Simulation summary

Crystal	Symmetry	Case	Theory	Remark	Result
PtVO4	I41md	at 300 K	DFT (r2SCAN)	-	size of cubic forces relative to harmonic forces in per cent for classical thermal motion 12; four-phonon share of heat-carrying phonon scattering in per cent 4; Wigner coherence term as a percentage of total κ_L 2
PtSi (platinum silicide)	C2/m	-	DFT (PBEsol)	-	bulk elastic modulus 180 GPa
Ba2 F1 H1 I2	P-4m2	temp. 300 K	r2SCAN+rVV10	-	heat-carrier mean free path (median) 13 nm; median group velocity v_g of the heat carriers 1.5 km s⁻¹; τ_median of heat-conducting phonons 8.4 ps
I2 Lu2 Si1	R-3m	-	DFT (r2SCAN)	-	magnetic moment 0.00 μ_B/atom
C12H11NO3	P-1	-	r2SCAN+rVV10	-	principal component of the electric field gradient at the nitrogen site -8.08 ×10²¹ V/m²; asymmetry parameter of the electric field gradient at N 0.08; magnitude of C_Q(N) 3.99 MHz; highest N NQR frequency 3.08 MHz
LiGaHfBr6	P-31c	-	hybrid DFT (HSE06)	-	theoretical energy band gap 2.79 eV
YNi4In6	I-42m	-	DFT (r2SCAN)	-	number of 4d electrons per yttrium atom in filled states 2.1; barycentre of the filled part of the Y 4d band referenced to the Fermi energy -2.32 eV; number of 3d electrons per nickel atom in filled states 8.9; barycentre of the filled part of the Ni 3d band referenced to the Fermi energy -1.77 eV; number of 5s electrons per indium atom in filled states 1.2; barycentre of the filled part of the In 5s band referenced to the Fermi energy -5.60 eV
a-S0.38Ge0.32Te0.3	-	-	r2SCAN+rVV10	a learned potential made the glass; this method failed its lab check; its conductivities tend to be low	κ_AF(600 K) 0.153 W/(m K)
As3 Cd2 P1 Si2	C2	(110) slab, terminated by a half layer of As, with Cd beneath, from the bulk band edges	DFT (r2SCAN)	-	VBM depth below vacuum 4.70 eV
MAX-phase Zr2InN(0001) on a TiO2(110) (P4_2/mnm) substrate	-	-	r2SCAN+rVV10 with HSE06 band edges	this method failed a lab check: a barrier's change between two metals on one substrate	n-type barrier height 0.394 eV; p-type barrier height 2.98 eV
In1 O6 Sr2 Ta1	P2_1/c	In antisite on the Sr site	r2SCAN with HSE06 band edges	-	transition level (+1/-1) above E_v 3.45 eV; transition level (+1/-1) below E_c 2.39 eV
fcc samarium	-	(100) slab, Sm-terminated, with Sm beneath	DFT (r2SCAN)	-	isotropic surface stress f (tensile positive) 0.4 N/m
Li2MgGeTe4	I-4	-	DFT (PBEsol)	-	volume 30.7 A^3/atom
Cu2 Li1 Pt1 Ti8	C2/m	-	BEEF-vdW	-	electronic DOS in a window of about ±0.4 eV centered on the Fermi energy 0.828 states/eV per atom; enthalpy of mixing ΔH_mix from the Cmmm end members Ti4LiCu and Ti4PtCu 0.340 meV/atom
C30H30Dy2N2O16	P-1	-	r2SCAN+rVV10	-	C24 0.1 GPa; C25 3.4 GPa; C26 10.8 GPa; C34 -2.7 GPa; C35 1.9 GPa; C36 -12.1 GPa
CaSc2Te4	P2/m	at 300 K	r2SCAN+rVV10	-	frequency below which phonons contribute 50% of κ_L in 100 nm grains 61 cm-1; frequency below which phonons contribute 90% of κ_L in 100 nm grains 125 cm-1
Al2 Mg2 S3 Te2	P-3m1	holes in the valence band	r2SCAN+SOC	-	highest power factor normalised by the relaxation time at 300 K 3.7 ×10¹⁰ W/(m K² s); highest power factor normalised by the relaxation time at 600 K 8.7 ×10¹⁰ W/(m K² s); highest power factor normalised by the relaxation time at 900 K 13 ×10¹⁰ W/(m K² s)
F3 H8 Mn1 N2 O4 S1	P2_1/c	-	r2SCAN+U+rVV10	-	largest sphere-integrated spin magnetisation 3.24 μ_B; average spin splitting in the highest 1 eV of occupied states 0.001 eV; splitting between spin-up and spin-down bands averaged over the bottom 1 eV of empty states 0.002 eV; stabilization energy of the best altermagnetic state over the best competing magnetic state 0.0 meV per magnetic atom
YAgMo2O8 (silver yttrium molybdate)	C2/m	-	DFT (r2SCAN)	-	number of 4d electrons per silver atom in filled states 9.9; normalized first moment of the occupied Ag 4d projected density of states about the VBM -1.27 eV; number of 4d electrons per yttrium atom in filled states 1.1; normalized first moment of the occupied Y 4d projected density of states about the VBM -3.78 eV; number of 4d electrons per molybdenum atom in filled states 3.4; normalized first moment of the occupied Mo 4d projected density of states about the VBM -4.74 eV
ordered Cd0.25Zn0.75Se	P-4m2	-	CHGNet 0.3.0 (machine-learned potential)	-	min. optical phonon freq. at Γ (imag. as negative) 32.27 cm-1
6H-ZnS	P63mc	F on S's site, site 2b at 1/3 2/3 0.29	DD-RSH-CAM	-	transition level (+1/-1) above E_v 3.13 eV; transition level (+1/-1) below E_c 0.98 eV
bilayer with MoTeS on top of HfS2	-	-	HSE06 with r2SCAN's spin-orbit shift	-	theoretical E_g(HfS2) 2.007 eV; theoretical E_g(MoTeS) 1.490 eV
Nb9WO25	C2	-	r2SCAN+U	-	magnetic moment 0.03 μ_B/atom
LiAg3TiSe4	P-43m	-	DFT (r2SCAN)	-	lattice parameter a 6.131 Å; density 5.002 g/cm^3; average nearest-neighbor distance ⟨d_NN⟩ 2.557 Å; average nearest-neighbor distance around Se (CN = 5) 2.622 Å